Q: What does DFT-r2SCAN give for TaFe5C [P4/mmm]?
A: The net magnetic moment μ is 1.86 μ_B/atom.